Computed values

Within r2SCAN+rVV10 shifted to the HSE06 gap, HgAg2Cl4 (space group I-42m) is found to have a calculated onset above band gap of 0.02 eV, an onset of direct absorption at 10 per μm of 3.88 eV, a direct absorption at 589 nm of 0.00 per μm and an efficiency of an ideal solar cell 0.5 μm thick by direct absorption of 11.0 %.
Within r2SCAN+rVV10 shifted to the HSE06 gap, PdRbI2Br6 (space group P1) is found to have a calculated onset above band gap of 0.20 eV, an onset of direct absorption at 10 per μm of 1.28 eV, a direct absorption at 589 nm of 19 per μm and an efficiency of an ideal solar cell 0.5 μm thick by direct absorption of 24.9 %.
HgK2Rb2As2 (space group R-3m) was studied in r2SCAN+rVV10 shifted to the HSE06 gap, where its calculated onset above band gap equals 0.76 eV, its onset of direct absorption at 10 per μm equals 2.43 eV, its direct absorption at 589 nm equals 1.3 per μm and its efficiency of an ideal solar cell 0.5 μm thick by direct absorption equals 16.1 %.
Within r2SCAN shifted to the HSE06 gap, PtSr2O4 (space group Cmce) is found to have a calculated onset above band gap of 0.51 eV, an onset of direct absorption at 10 per μm of 2.36 eV, a direct absorption at 589 nm of 1.9 per μm and an efficiency of an ideal solar cell 0.5 μm thick by direct absorption of 14.9 %.
CsNaHgTe2 (space group I-4m2) was studied in r2SCAN+rVV10 shifted to the HSE06 gap, where its calculated onset above band gap equals 0.08 eV, its onset of direct absorption at 10 per μm equals 2.20 eV, its direct absorption at 589 nm equals 8.0 per μm and its efficiency of an ideal solar cell 0.5 μm thick by direct absorption equals 30.2 %.
Within r2SCAN+rVV10 shifted to the HSE06 gap, Fr4O5At (space group I4) is found to have a calculated onset above band gap of 0.07 eV, an onset of direct absorption at 10 per μm of 1.75 eV, a direct absorption at 589 nm of 0.78 per μm and an efficiency of an ideal solar cell 0.5 μm thick by direct absorption of 19.9 %.
Within r2SCAN+U+rVV10 shifted to the HSE06 gap, MnLi2NaBr6 (space group P1) is found to have a calculated onset above band gap of 0.11 eV, an onset of direct absorption at 10 per μm of 1.57 eV, a direct absorption at 589 nm of 17 per μm and an efficiency of an ideal solar cell 0.5 μm thick by direct absorption of 29.3 %.
Within r2SCAN shifted to the HSE06 gap, RbAgS2O8 (space group P-1) is found to have a calculated onset above band gap of 0.22 eV, an onset of direct absorption at 10 per μm of 2.41 eV, a direct absorption at 589 nm of 0.00 per μm and an efficiency of an ideal solar cell 0.5 μm thick by direct absorption of 13.9 %.
Ba11P10 (space group Immm) was studied in r2SCAN+rVV10 shifted to the HSE06 gap, where its calculated onset above band gap equals 0.27 eV, its onset of direct absorption at 10 per μm equals 2.00 eV, its direct absorption at 589 nm equals 15 per μm and its efficiency of an ideal solar cell 0.5 μm thick by direct absorption equals 26.5 %.
Within r2SCAN shifted to the HSE06 gap, Sc3MnAg3S8 (space group R-3m) is found to have a calculated onset above band gap of 0.21 eV, an onset of direct absorption at 10 per μm of 2.31 eV, a direct absorption at 589 nm of 5.7 per μm and an efficiency of an ideal solar cell 0.5 μm thick by direct absorption of 21.1 %.
Hg2Sn3S8 (space group C2/m) was studied in r2SCAN+rVV10 shifted to the HSE06 gap, where its calculated onset above band gap equals 0.36 eV, its onset of direct absorption at 10 per μm equals 2.92 eV, its direct absorption at 589 nm equals 2.3 per μm and its efficiency of an ideal solar cell 0.5 μm thick by direct absorption equals 21.2 %.
Within r2SCAN+rVV10 shifted to the HSE06 gap, CdAgCsTe2 (space group I-4m2) is found to have a calculated onset above band gap of 0.11 eV, an onset of direct absorption at 10 per μm of 3.25 eV, a direct absorption at 589 nm of 1.9 per μm and an efficiency of an ideal solar cell 0.5 μm thick by direct absorption of 22.0 %.
Within r2SCAN+rVV10 shifted to the HSE06 gap, Bi4Ba7O (space group C2/m) is found to have a calculated onset above band gap of 0.13 eV, an onset of direct absorption at 10 per μm of 1.68 eV, a direct absorption at 589 nm of 13 per μm and an efficiency of an ideal solar cell 0.5 μm thick by direct absorption of 29.8 %.
BaSbP2O8 (space group P-3) was studied in r2SCAN shifted to the HSE06 gap, where its calculated onset above band gap equals 0.20 eV, its onset of direct absorption at 10 per μm equals 3.96 eV, its direct absorption at 589 nm equals 0.00 per μm and its efficiency of an ideal solar cell 0.5 μm thick by direct absorption equals 2.3 %.
Rb3SrCu2Cl9 (space group P-3m1) was studied in r2SCAN+rVV10 shifted to the HSE06 gap, where its calculated onset above band gap equals 0.00 eV, its onset of direct absorption at 10 per μm equals 1.43 eV and its efficiency of an ideal solar cell 0.5 μm thick by direct absorption equals 33.4 %.
Within r2SCAN shifted to the HSE06 gap, Mn2SrAs2 (space group I4/mmm) is found to have a calculated onset above band gap of 0.34 eV, an onset of direct absorption at 10 per μm of 1.70 eV, a direct absorption at 589 nm of 18 per μm and an efficiency of an ideal solar cell 0.5 μm thick by direct absorption of 22.9 %.
UAg3I2Br6 (space group C2/m) was studied in r2SCAN+U shifted to the HSE06 gap, where its calculated onset above band gap equals 0.11 eV, its onset of direct absorption at 10 per μm equals 1.71 eV, its direct absorption at 589 nm equals 6.5 per μm and its efficiency of an ideal solar cell 0.5 μm thick by direct absorption equals 28.2 %.
Nb3Na2Cl9 (space group C2/m) was studied in r2SCAN shifted to the HSE06 gap, where its calculated onset above band gap equals 0.04 eV, its onset of direct absorption at 10 per μm equals 1.53 eV, its direct absorption at 589 nm equals 0.00 per μm and its efficiency of an ideal solar cell 0.5 μm thick by direct absorption equals 17.6 %.
Within r2SCAN shifted to the HSE06 gap, AuLaOS (space group Cmme) is found to have a calculated onset above band gap of 0.13 eV, an onset of direct absorption at 10 per μm of 2.82 eV, a direct absorption at 589 nm of 3.6 per μm and an efficiency of an ideal solar cell 0.5 μm thick by direct absorption of 25.1 %.
Within r2SCAN+rVV10 shifted to the HSE06 gap, VTlK2Te4 (space group I-42m) is found to have a calculated onset above band gap of 0.05 eV, an onset of direct absorption at 10 per μm of 2.04 eV and an efficiency of an ideal solar cell 0.5 μm thick by direct absorption of 29.8 %.
Within r2SCAN+rVV10 shifted to the HSE06 gap, AuK2P (space group Cmcm) is found to have a calculated onset above band gap of 0.56 eV, an onset of direct absorption at 10 per μm of 2.34 eV, a direct absorption at 589 nm of 1.6 per μm and an efficiency of an ideal solar cell 0.5 μm thick by direct absorption of 20.5 %.
Within r2SCAN+rVV10 shifted to the HSE06 gap, NbCs2Br2Cl4 (space group I4/mmm) is found to have a calculated onset above band gap of 0.34 eV, an onset of direct absorption at 10 per μm of 1.74 eV, a direct absorption at 589 nm of 0.0070 per μm and an efficiency of an ideal solar cell 0.5 μm thick by direct absorption of 7.9 %.
rhombohedral ZnPrPO was studied in r2SCAN shifted to the HSE06 gap (remark: 4f levels left out), where its calculated onset above band gap equals 0.71 eV, its onset of direct absorption at 10 per μm equals 3.22 eV, its direct absorption at 589 nm equals 0.010 per μm and its efficiency of an ideal solar cell 0.5 μm thick by direct absorption equals 7.9 %.
GeSb2Se4 (space group R-3m) was studied in r2SCAN+rVV10 shifted to the HSE06 gap, where its calculated onset above band gap equals 0.38 eV, its onset of direct absorption at 10 per μm equals 1.20 eV, its direct absorption at 589 nm equals 78 per μm and its efficiency of an ideal solar cell 0.5 μm thick by direct absorption equals 8.8 %.
Ag8SeF6 (space group R-3) was studied in r2SCAN shifted to the HSE06 gap, where its calculated onset above band gap equals 0.19 eV, its onset of direct absorption at 10 per μm equals 2.51 eV, its direct absorption at 589 nm equals 8.2 per μm and its efficiency of an ideal solar cell 0.5 μm thick by direct absorption equals 23.4 %.
Cs2RuF6 (space group I4/mmm) was studied in r2SCAN shifted to the HSE06 gap, where its calculated onset above band gap equals 1.59 eV, its onset of direct absorption at 10 per μm equals 6.38 eV, its direct absorption at 589 nm equals 0.00 per μm and its efficiency of an ideal solar cell 0.5 μm thick by direct absorption equals 0.5 %.
Within r2SCAN shifted to the HSE06 gap, PaNiBaS3 (space group Cmcm) is found to have a calculated onset above band gap of 0.01 eV, an onset of direct absorption at 10 per μm of 0.93 eV, a direct absorption at 589 nm of 35 per μm and an efficiency of an ideal solar cell 0.5 μm thick by direct absorption of 18.5 %.
Within r2SCAN+rVV10 shifted to the HSE06 gap, TiRb2I4Cl2 (space group C2/m) is found to have a calculated onset above band gap of 0.09 eV, an onset of direct absorption at 10 per μm of 2.11 eV and an efficiency of an ideal solar cell 0.5 μm thick by direct absorption of 21.7 %.
Within r2SCAN+rVV10 shifted to the HSE06 gap, VCe2Cs2Se6 (space group C2/m) is found to have a calculated onset above band gap of 0.12 eV, an onset of direct absorption at 10 per μm of 1.78 eV, a direct absorption at 589 nm of 18 per μm and an efficiency of an ideal solar cell 0.5 μm thick by direct absorption of 0.1 %.
C7H8AgN3O4 (space group P-1) was studied in r2SCAN+rVV10 shifted to the HSE06 gap, where its calculated onset above band gap equals 0.00 eV, its onset of direct absorption at 10 per μm equals 2.57 eV, its direct absorption at 589 nm equals 0.00 per μm and its efficiency of an ideal solar cell 0.5 μm thick by direct absorption equals 12.1 %.
Within r2SCAN+rVV10 shifted to the HSE06 gap, Sm2SiAt2 (space group R-3m) (remark: 4f levels left out) is found to have a calculated onset above band gap of 0.34 eV, an onset of direct absorption at 10 per μm of 0.73 eV, a direct absorption at 589 nm of 29 per μm and an efficiency of an ideal solar cell 0.5 μm thick by direct absorption of 5.4 %.
Ca6As2PI3 (space group C2/m) was studied in r2SCAN+rVV10 shifted to the HSE06 gap, where its calculated onset above band gap equals 0.35 eV, its onset of direct absorption at 10 per μm equals 2.91 eV, its direct absorption at 589 nm equals 0.00 per μm and its efficiency of an ideal solar cell 0.5 μm thick by direct absorption equals 9.1 %.